## Mg2CoH5 [P4/nmm]
r²SCAN results
mean force-constant self-term for Mg: 83 N/m
mean force-constant self-term for Co: 443 N/m
mean force-constant self-term for H: 93 N/m

## Ca$_6$Sn$_2$Ge [P$\bar{6}$2m]
r²SCAN results
vibrational Helmholtz energy A$_{vib}$ at 50 K: 23 meV atom⁻¹
vibrational Helmholtz energy A$_{vib}$ at 100 K: 18 meV atom⁻¹
vibrational Helmholtz energy A$_{vib}$ at 200 K: -5 meV atom⁻¹
vibrational Helmholtz energy A$_{vib}$ at 298 K: -41 meV atom⁻¹
vibrational Helmholtz energy A$_{vib}$ at 600 K: -192 meV atom⁻¹
vibrational Helmholtz energy A$_{vib}$ at 1000 K: -454 meV atom⁻¹